Computed values

* rhombohedral CaBi$_2$O$_4$ (R$\bar{3}$m, #166), atomically thin sheet, 1 layer: DFT-LDA cleavage energy 0.29 J/m²